First-principles data

| Compound | Space group | Theory | Remark | Result |
|---|---|---|---|---|
| rock-salt SrS | Fm3̄m, no. 225 | PET-MAD (a learned potential that was trained on r2SCAN), at its own relaxed structure and not DFT's | - | unit cell volume 221.2 Å³; number of formula units Z 4 |
| LaPd | Cmcm | PET-OMAD-S (machine-learned potential) | doubtful: it relaxed to a cell whose proportions differ from the given one's by over 8% | unit cell volume (8 atoms) 197.0 Å³ |